Simulation summary

We ran r2SCAN on Sr5Si6 in Cmmm and found that its reflectance (450 nm) is 38 %, its reflectance (550 nm) is 31 %, its reflectance (633 nm) is 28 % and its reflectance (650 nm) is 28 %. When WCrO$_3$ in P2$_1$/c, no. 14 is calculated with r²SCAN+U and HSE06, the electronic permittivity is 8.41, the ionic permittivity is 5.63, the refractive index is 2.90, the birefringence is 0.585, the reflectance below the gap is 0.237 and the electronic polarisability is 9.53 Å³ per formula unit. When V$_3$TaSe$_8$ in R$\bar{3}$m, no. 166 is calculated with r²SCAN+rVV10, the shear modulus is 17.4 GPa, the Young's modulus is 44.8 GPa, the Poisson ratio is 0.29, the density is 6.13 g/cm³, the hydrostatic bulk modulus is 32.1 GPa and the universal anisotropy index is 2.4. We ran PBEsol+D3 on Cu2AlBS4 in I-4 (remark: doubtful: it includes the strain energy of another functional's geometry) and found that its formation energy is -0.69 eV/atom. When La2FePd3As4 in P-4m2 is calculated with r2SCAN, the resistivity times mean free path along worst axis is 42.9 ×10⁻¹⁶ Ω m². When HfScC$_2$ in P6$_3$/mmc, no. 194 is calculated with OFR2, the density of states within about 0.2 eV of the Fermi level is 0.478 states/eV per atom. When sulfur-site nitrogen ($\mathrm{N_{S}}$) in Y$_2$OS$_2$ in P2$_1$/c, no. 14 (Wyckoff position 4e (0.42, 0.22, 0.47), at the chemical potential limit most favorable to the defect) is calculated with r²SCAN with HSE06 band edges, the formation energy with Fermi level in mid gap is 1.87 eV. We ran r2SCAN on AgZn2Al2 in R-3m and found that its bulk modulus is 97 GPa. We ran r2SCAN on La2Ag2GeSi in P-6m2 and found that its formation energy is -0.67 eV/atom. We ran r2SCAN on MgCu$_2$O$_4$ in Fd$\bar{3}$m, no. 227 and found that its net magnetic moment is 0.57 μB/atom. We ran r2SCAN on CaPO$_3$ in P2$_1$/c, no. 14 and found that its elastic constant (C11) is 122 GPa, its elastic constant (C12) is 14.9 GPa, its elastic constant (C13) is 14.4 GPa, its elastic constant (C22) is 32.4 GPa, its elastic constant (C23) is 31.9 GPa and its elastic constant (C33) is 70.5 GPa. We ran SOGGA11 on Ga$_2$InSc$_2$N$_5$ in I4mm, no. 107 and found that its hole mass (harmonic mean over directions) is 0.681 m_e and its median energy of the optical transitions is 5.668 eV.